InMoO4 (Cmmm), (100) surface, ending in O over InMoO2 / r2SCAN+U / theoretical band gap at the surface 0.73 eV
Ag2SiS3(001) surface (P2_1/c), terminated by half a layer of Ag, with 2 S, Ag, S, 2 Si, S, Ag, 2 S and 2 Ag beneath / DFT (r2SCAN) / theoretical band gap at the surface 1.85 eV
cubic perovskite CsGeBr3(310) surface, terminated by half a layer of Br, with CsGeBr beneath / r2SCAN+rVV10 / theoretical band gap at the surface 0.55 eV
Ba2GeSe4(10-1) surface (P2_1/m), Ba-terminated, with Se beneath / r2SCAN+rVV10 / theoretical band gap at the surface 1.81 eV
ordered SrTe0.2Se0.8(001) surface (I4/m), Sr5TeSe4-terminated, with Sr5TeSe4 beneath / r2SCAN+rVV10 / theoretical band gap at the surface 2.45 eV
BiCuPtS3(001) surface (P2_12_12_1), Cu-terminated, with 2 S beneath / DFT (r2SCAN) / theoretical band gap at the surface 0.68 eV
Gd2ZrO5(100) surface (Cmcm), Gd2ZrO5-terminated, with Gd2ZrO5 beneath / DFT (r2SCAN) / theoretical band gap at the surface 3.85 eV
Cs2KTbCl6 (Fm-3m), (110) surface, ending in 2 Cl over Cs2KTbCl2 / r2SCAN+rVV10 (remark: 4f levels left out) / theoretical band gap at the surface 5.34 eV
ScRhO3(001) surface (P2_1/c), terminated by half a layer of O, with Sc, Sc, 2 O, 2 O, 4 Rh, 2 O, 2 O, Sc, Sc and 4 O beneath / DFT (r2SCAN) / theoretical band gap at the surface 0.20 eV
Ca2GeB2O7(101) surface (P-42_1m), terminated by O (out of BO3), with Ca, BO2 (out of BO3) and GeO beneath / DFT (r2SCAN) / theoretical band gap at the surface 4.32 eV
NH4Sn(SO4)F (P21/c), (100) surface, ending in F (out of HSF) over Sn, H, O, NHO2, HS (out of HSF) and H / r2SCAN+rVV10 / theoretical band gap at the surface 3.11 eV
Cu2GeTeS2 (Imm2), (110) surface, ending in half a plane of Te over Cu / DFT (r2SCAN) / theoretical band gap at the surface 0.00 eV
Y(SeO3)F(001) surface (P2_1/m), O-terminated, with Se beneath / DFT (r2SCAN) / theoretical band gap at the surface 3.69 eV
Bi2CoO3(SO4) (Pbcm), (010) surface plane, terminated by half a layer of O, with Co beneath / r2SCAN+U+rVV10 / theoretical band gap at the surface 3.01 eV
Ba3Sn2(105) surface (P4_32_12), BaSn-terminated, with Ba2Sn beneath / DFT (r2SCAN) / theoretical band gap at the surface 0.00 eV
CuGaO2 (Pna21), (100) surface, ending in O over Ga, O and Cu / DFT (r2SCAN) / theoretical band gap at the surface 0.15 eV
wolframite-type InVO4(001) surface, O-terminated, with O and InV beneath / DFT (r2SCAN) / theoretical band gap at the surface 1.98 eV
AgAlO2(010) surface (Pna2_1), O-terminated, with AgAl beneath / DFT (r2SCAN) / theoretical band gap at the surface 1.18 eV
HgC4N3H5Cl2(011) surface (P2_1/m), terminated by half a layer of Hg, with H beneath / r2SCAN+rVV10 / theoretical band gap at the surface 2.86 eV